Computed values

Compound & Space group & Method & N(EF) [per eV per atom] \\
\hline
Ga1 La1 Pt2 Si1 & P4/nmm, No. 129 & r²SCAN & 0.52 \\
calcium disilicide (CaSi2) & P4332, No. 212 & r²SCAN & 0.26 \\